Calculated properties

Crystal & Symmetry & Case & Theory & Remark & Formation energy [eV/atom] & expt. \\
\hline
AuInGeS4 & I-4 & - & r²SCAN & doubtful: it includes the strain energy of another functional's geometry & -0.41 & - \\
La2RhZn6 & P-3m1 & - & r²SCAN & - & -0.39 & - \\
SrZrSi2O7 & P21/c & - & r²SCAN & - & -3.35 & - \\
alpha-MnMoO4 & C2/m & - & MS2 & - & -1.91 & formation enthalpy -284.8 kcal/mol (298 K, solution calorimetry) \\
InAl7N5As2P & Pm & - & GGA-PBEsol & - & -0.61 & - \\
BaScSi & P4/nmm & - & TM & doubtful: it includes the strain energy of another functional's geometry & -0.53 & - \\
Sc2AsSe & P4/mmm & - & MACE-MPA-0 (machine-learned potential) & - & -1.54 & - \\
CeHTe & P-6m2 & - & r²SCAN & - & -1.39 & - \\
KScSe2 & P-3m1 & - & r2SCAN+D3(BJ) & - & -1.89 & - \\
CaRuPb2O6 & R-3 & - & OFR2 & - & -1.55 & - \\
BaBiO2(NO3) & Cm & - & r²SCAN & - & -1.49 & - \\
Li2B2O4(OH)4 & P21/c & - & r2SCAN+rVV10 & - & -1.62 & - \\
rock-salt LiCl & Fm-3m & - & PET-OMATPES (a learned potential that was trained on r2SCAN), at its own relaxed structure and not DFT's & - & -2.08 & formation enthalpy -408.8 kJ/mol (cubic, 298 K) \\
NaTl2Al3F12 & R-3m & - & r²SCAN & - & -3.39 & - \\
Cu2PdGeO5 & P2/m & - & r²SCAN & - & -1.03 & - \\
SrCa3O4 & C2/m & - & r²SCAN & - & -3.13 & - \\
Mg3Au3Al2 & P63/mcm & - & r²SCAN & - & -0.51 & - \\
BaSr3H4P4 & Imm2 & - & PET-MAD-S 1.6 (machine-learned potential) & - & -0.80 & - \\
Mn3Rh & Pm-3m & - & LDA & doubtful: a missing or small moment may come from starting with too little spin, or none & 0.00 & - \\
L21 Co2HfSn & - & - & r²SCAN & - & -0.39 & - \\
VCoB & P-62m & - & r²SCAN & - & -0.55 & - \\
Se0.875Fe0.125O2 & P42/mbc & substitutionally disordered alloy & r2SCAN+rVV10 & The cell didn't keep the structure that is given, since its atoms moved up to 1.5 Å from their sites and it was strained by 6%, so its values are those of a distorted form & -0.79 & - \\
LaPtPb2Si & I4mm & - & PET-OMat-S (machine-learned potential) & - & -0.45 & - \\
Cd2Be2SSe3 & P3m1 & - & WC & - & -0.63 & - \\